Simulation summary

formula & symmetry & functional & remark & result \\
\hline
Pd$_{3}$Pt$_{3}$Zn & P6$_{3}$/m & r2SCAN meta-GGA & - & distance to the convex hull 64 meV per atom; E$_{coh}$ per atom 4.58 eV per atom; density of states at the Fermi energy 1.28 per eV per atom; unenhanced Sommerfeld coefficient γ 21.07 mJ/(mol K²); calculated density 15.4 g/cm3; formation energy with SOC -0.176 eV per atom \\
AgRh5Se8 & F-43m & r2SCAN meta-GGA & - & distance to the convex hull 43 meV per atom; E$_{coh}$ per atom 4.03 eV per atom; density of states at the Fermi energy 0.42 per eV per atom; unenhanced Sommerfeld coefficient γ 13.9 mJ/(mol K²); calculated density 7.28 g/cm3 \\
Dy7Ir2Te2 & Imm2 & r2SCAN meta-GGA & 4f levels left out & distance to the convex hull 0.0 meV per atom; density of states at the Fermi energy 0.59 per eV per atom; unenhanced Sommerfeld coefficient γ 15.3 mJ/(mol K²); calculated density 10.09 g/cm3; formation energy with SOC -1.055 eV per atom \\
Zr$_{2}$IrAu & Amm2 & r2SCAN meta-GGA & - & distance to the convex hull 0.0 meV per atom; E$_{coh}$ per atom 6.28 eV per atom; density of states at the Fermi energy 0.58 per eV per atom; unenhanced Sommerfeld coefficient γ 5.52 mJ/(mol K²); calculated density 12.27 g/cm3; formation energy with SOC -0.821 eV per atom \\
La3PdAl3Ge2 & P-62m & r2SCAN meta-GGA & - & distance to the convex hull 51 meV per atom; E$_{coh}$ per atom 4.63 eV per atom; density of states at the Fermi energy 0.46 per eV per atom; unenhanced Sommerfeld coefficient γ 9.72 mJ/(mol K²); calculated density 6.05 g/cm3 \\
Sr2PtRhN2 & Pmmm & r2SCAN meta-GGA & - & distance to the convex hull 0.0 meV per atom; E$_{coh}$ per atom 4.80 eV per atom; density of states at the Fermi energy 0.30 per eV per atom; unenhanced Sommerfeld coefficient γ 4.20 mJ/(mol K²); calculated density 7.46 g/cm3; formation energy with SOC -0.738 eV per atom \\
La$_{8}$P$_{4}$S$_{3}$ & C2/m & r2SCAN+rVV10 & - & distance to the convex hull 34 meV per atom; E$_{coh}$ per atom 5.79 eV per atom; density of states at the Fermi energy 0.51 per eV per atom; unenhanced Sommerfeld coefficient γ 18.1 mJ/(mol K²); calculated density 5.25 g/cm3 \\
Ti11Ir4Ga9 & Cmmm & r2SCAN meta-GGA & - & distance to the convex hull 40 meV per atom; E$_{coh}$ per atom 5.05 eV per atom; density of states at the Fermi energy 0.37 per eV per atom; unenhanced Sommerfeld coefficient γ 21.1 mJ/(mol K²); calculated density 8.42 g/cm3; formation energy with SOC -0.647 eV per atom \\